r2SCAN with HSE06 band edges gives a sulfur vacancy (VS) in HgAg2GeSeS3 (Cm, No. 8) (4b (0.37 0.28 0.25), allowed μ_i giving the lowest defect E_form) (remark: further charges may be stable) a formation energy ΔE_f with the Fermi level at the center of the bandgap of 1.16 eV.